First-principles data

LiInV2O7 in C2 by PBE+U => volume of the conventional unit cell 306.0 Å³, number of atoms in the cell 22
Na2La2SbCl5 in I4/mmm by vdW-DF-C09 => cell volume (Z = 2) 649.8 Å³
Ga2AlSb2As in Imm2 by r2SCAN meta-GGA => unit-cell volume 321.6 Å³, number of atoms in the cell 12
Ta7C6 in I4/mmm by r2SCAN meta-GGA => unit-cell volume 306.3 Å³, number of formula units Z 2, volume per atom 11.78 Å³
V2TaIr in P42/mmc by HSE06 hybrid DFT => cell volume V 117.0 Å³, number of atoms in the cell 8
Lu3TiV7PO24 in P1 by HSE06 hybrid DFT => volume of the unit cell (36 atoms) 405.4 Å³
Rb3K2NaBr6 in C2/m by r²SCAN+rVV10 => unit cell volume (24 atoms) 858.7 Å³
Li2TaPO6 in P4/m by PET-OMAD-S (machine-learned potential) => unit cell volume (Z = 1) 94.89 Å³, volume per atom 9.489 Å³
Na2SiH6 in P-3m1 by r2SCAN meta-GGA => conventional cell volume (Z = 1) 84.60 Å³
Ca2AgZn in P4/mmm by HSE06 hybrid DFT => cell volume V (4 atoms) 103.8 Å³, volume per atom 25.95 Å³
SiGe in P-6m2 by r2SCAN meta-GGA => conventional cell volume 170.3 Å³, number of formula units Z 4
Mn2Pt3 in I4/mmm by HSE06 hybrid DFT (remark: not the ground state) => volume of the unit cell 152.7 Å³, number of atoms in the cell 10